Computed values

| crystal | space group | case | functional | remark | result |
|---|---|---|---|---|---|
| K2ZrI6 (0001) | R-3, no. 148 | - | HSE06, as a correction to r2SCAN+rVV10 | - | E_vac − E_VBM (HSE06) 6.35 eV; E_vac − E_CBM (HSE06, most stable face) 3.73 eV |
| ZnAs | Pbca | (001) surface | HSE06, as a correction to r2SCAN+rVV10 | edges about 0.4 eV higher on a face of like energy | E_vac − E_VBM (HSE06) 4.81 eV; depth of the HSE06 conduction band minimum below the vacuum level 3.90 eV |